- Sr3CdPtO6 (R-3c): r2SCAN meta-GGA bulk modulus 116 GPa